Calculated properties

T′-La2CuO4 in I4/mmm, Sc substituting for La, 1 in 10 by HSE06 hybrid DFT → average DOS within approximately ±0.4 eV of the Fermi level 0.093 states/eV per atom
HfMn4Ga in F-43m by r2SCAN meta-GGA (remark: doubtful: the cells may be in different spin or electronic states, so their differences needn't come from the stated change) → average DOS within approximately ±0.4 eV of the Fermi level 1.081 states/eV per atom, degree of spin polarisation around EF 6.04 %, maximum local spin moment 1.967 μB
Au9Nb2Hf in P-3m1 by TM (remark: doubtful: a missing or small moment may come from starting with too little spin, or none) → average DOS within approximately ±0.4 eV of the Fermi level 1.395 states/eV per atom
CaF2-type NiSi2, Re_Si, 1 in 32 by DFT (PBEsol) → average DOS within approximately ±0.4 eV of the Fermi level 0.334 states/eV per atom
Ca4Mg6ZnIn3 in P1 by r2SCAN meta-GGA → average DOS within approximately ±0.4 eV of the Fermi level 0.491 states/eV per atom, Ca2Mg3Zn2–Ca2Mg3In2 mixing energy (C2/m endmembers as reference) 2.226 meV atom⁻¹
ordered TiS0.8Se1.2 in C2/m by rev-vdW-DF2 → average DOS within approximately ±0.4 eV of the Fermi level 0.334 states/eV per atom
In3MgBa in I-4m2 by DFT-LDA → average DOS within approximately ±0.4 eV of the Fermi level 0.349 states/eV per atom
LaSc3Zn4 in P4/mmm, Mg substituting for Sc (site 2 of 3), 1 in 12 by DFT (PBEsol) → average DOS within approximately ±0.4 eV of the Fermi level 0.878 states/eV per atom
Pt4Co2Ni5 in Cm by DFT (PBEsol) → average DOS within approximately ±0.4 eV of the Fermi level 1.317 states/eV per atom, degree of spin polarisation around EF -53.62 %, maximum local spin moment 1.908 μB
Ga4AuCuLa6 in I4/mmm by rVV10 → average DOS within approximately ±0.4 eV of the Fermi level 0.886 states/eV per atom
GaZnHf4 in P4/mcc, Tl_Ga, 1 in 4 by HSE12 → average DOS within approximately ±0.4 eV of the Fermi level 0.637 states/eV per atom
SrCuO2 in Cmcm, Ru substituting for Cu, 1 in 8 by BLYP → average DOS within approximately ±0.4 eV of the Fermi level 0.244 states/eV per atom, maximum local spin moment 2.005 μB
Ir3MoZr4 in I4/mmm by r2SCAN meta-GGA → average DOS within approximately ±0.4 eV of the Fermi level 0.443 states/eV per atom
Mo3W8Ta in C2/m, W_Mo^× (next to 1 Mo and 7 W), 36-atom cell by GAM → average DOS within approximately ±0.4 eV of the Fermi level 0.419 states/eV per atom
AlZr2Mg in P4/mmm, V_Zr^×, 36-atom cell by optB88-vdW → average DOS within approximately ±0.4 eV of the Fermi level 0.789 states/eV per atom
Be4B in P4/nmm by WC → average DOS within approximately ±0.4 eV of the Fermi level 0.090 states/eV per atom
CdZn2Co6Si3 in Cmmm by EV93 → average DOS within approximately ±0.4 eV of the Fermi level 0.573 states/eV per atom
InCu3O2 in Pccm, neutral Cu-on-In antisite, 24-atom cell by SOGGA11 → average DOS within approximately ±0.4 eV of the Fermi level 0.217 states/eV per atom
TaTiSb in I4/mmm, V_Ti^×, 30-atom cell by TM → average DOS within approximately ±0.4 eV of the Fermi level 0.664 states/eV per atom
ordered PdAl0.875Ga0.125 in I4/mmm, close pair by DFT (PBEsol) → average DOS within approximately ±0.4 eV of the Fermi level 0.339 states/eV per atom, binding energy Eb of the defect pair (negative for attraction) -0.003 eV
Sn3Ge8Si3 in P1, In_Si (next to 4 Ge), 1 in 6 by r2SCAN+SOC → average DOS within approximately ±0.4 eV of the Fermi level 0.111 states/eV per atom
GaPtHf in P-62c, Sn_Ga, 1 in 12 by OFR2 → average DOS within approximately ±0.4 eV of the Fermi level 0.310 states/eV per atom
NiCoFe2 in F222 by r2SCAN meta-GGA → average DOS within approximately ±0.4 eV of the Fermi level 0.737 states/eV per atom, degree of spin polarisation around EF -64.92 %, maximum local spin moment 2.965 μB
ZrLiSe2 in P-3m1 by r2SCAN meta-GGA → average DOS within approximately ±0.4 eV of the Fermi level 0.406 states/eV per atom